Rb$_{2}$YScS$_{4}$ [R$\bar{3}$m] by r²SCAN => conventional cell volume (hexagonal axes) 621.1 Å³, number of formula units Z 3
RbSi$_{3}$P$_{3}$ [Cmc2$_{1}$] by r²SCAN+rVV10 => conventional cell volume (Z = 4) 681.0 Å³, volume per atom 24.32 Å³